r2SCAN+rVV10 gives Ga$_5$P$_3$Te$_3$ (space group Pc) a unit cell volume of 538.6 Å³ and a number of formula units Z of 2.
DFT-PBEsol predicts that Cd$_2$SnGeSb$_4$ (space group Ama2) has a volume of the unit cell of 1044 Å³ and a number of formula units Z of 4.
DFT-r2SCAN predicts that Cd$_2$OSe (space group I-42d) has a unit cell volume (16 atoms) of 348.0 Å³.
DFT-PBEsol gives NiCuAl (space group P3m1) a cell volume of 71.78 Å³ and a number of formula units Z of 2.
r2SCAN+SOC predicts that ZrAgAl (space group Cmcm) has a unit-cell volume of 221.0 Å³, a number of atoms in the cell of 12 and a volume per atom of 18.41 Å³.
rVV10 predicts that C$_2$H$_3$As (space group Cmc2$_1$) has a conventional cell volume of 325.5 Å³ and a number of atoms in the cell of 24.
DFT-HSE06 gives KRbIn2As2O (space group Cm) a unit cell volume (Z = 2) of 381.2 Å³.
DFT-PBE gives SnGeO$_4$ (space group I4$_1$/a) a cell volume of 259.6 Å³ and a number of formula units Z of 4.
DFT-r2SCAN gives CsTi$_2$OSe$_2$ (space group P4/mmm) a volume of the unit cell of 134.6 Å³ and a number of atoms in the cell of 6.
HSEsol predicts that Ag$_5$SiO$_4$ (space group Pnnm) has a cell volume of 552.0 Å³ and a number of atoms in the cell of 40.
BLYP predicts that Mg$_6$GaSn (space group Amm2) has a volume of the unit cell of 369.7 Å³, a number of atoms in the cell of 16 and a volume per atom of 23.11 Å³.
r2SCAN+U+rVV10 gives LiVF$_6$ (space group R3) a unit cell volume (hexagonal axes, 24 atoms) of 291.6 Å³.